Computed values

Pr2SiO4(CN2) (P-1) was studied in r2SCAN meta-GGA, where its rms atomic displacement of praseodymium per Cartesian direction at 0 K equals 0.033 Å, its rms atomic displacement of silicon per Cartesian direction at 0 K equals 0.041 Å, its rms atomic displacement of carbon per Cartesian direction at 0 K equals 0.059 Å, its rms atomic displacement of oxygen per Cartesian direction at 0 K equals 0.057 Å and its rms atomic displacement of nitrogen per Cartesian direction at 0 K equals 0.066 Å.
Within r2SCAN meta-GGA, Tb2Co2I (P63/mmc) is found to have an rms atomic displacement of terbium per Cartesian direction at 0 K of 0.036 Å, an rms atomic displacement of cobalt per Cartesian direction at 0 K of 0.045 Å and an rms atomic displacement of iodine per Cartesian direction at 0 K of 0.042 Å.
Within r2SCAN+U, melilite-type Sr2MnGe2O7 is found to have an rms atomic displacement of strontium per Cartesian direction at 0 K of 0.045 Å, an rms atomic displacement of manganese per Cartesian direction at 0 K of 0.046 Å, an rms atomic displacement of germanium per Cartesian direction at 0 K of 0.038 Å and an rms atomic displacement of oxygen per Cartesian direction at 0 K of 0.065 Å.
Within r2SCAN meta-GGA, Ce2N2Se (P-3m1) is found to have an rms atomic displacement of cerium per Cartesian direction at 0 K of 0.031 Å, an rms atomic displacement of nitrogen per Cartesian direction at 0 K of 0.059 Å and an rms atomic displacement of selenium per Cartesian direction at 0 K of 0.041 Å.
Within r2SCAN meta-GGA, CaSbAsO6 (P-31c) is found to have an rms atomic displacement of calcium per Cartesian direction at 0 K of 0.048 Å, an rms atomic displacement of antimony per Cartesian direction at 0 K of 0.030 Å, an rms atomic displacement of arsenic per Cartesian direction at 0 K of 0.033 Å and an rms atomic displacement of oxygen per Cartesian direction at 0 K of 0.053 Å.
Within r2SCAN meta-GGA, LaAs2P (Pm) is found to have an rms atomic displacement of lanthanum per Cartesian direction at 0 K of 0.035 Å, an rms atomic displacement of arsenic per Cartesian direction at 0 K of 0.044 Å and an rms atomic displacement of phosphorus per Cartesian direction at 0 K of 0.051 Å.
Ca2GeB2O7 (P-421m) was studied in r2SCAN meta-GGA, where its rms atomic displacement of calcium per Cartesian direction at 0 K equals 0.046 Å, its rms atomic displacement of germanium per Cartesian direction at 0 K equals 0.033 Å, its rms atomic displacement of boron per Cartesian direction at 0 K equals 0.052 Å and its rms atomic displacement of oxygen per Cartesian direction at 0 K equals 0.053 Å.
Within r2SCAN meta-GGA, Zr5Sb4 (P63/mcm) is found to have an rms atomic displacement of zirconium per Cartesian direction at 0 K of 0.039 Å and an rms atomic displacement of antimony per Cartesian direction at 0 K of 0.035 Å.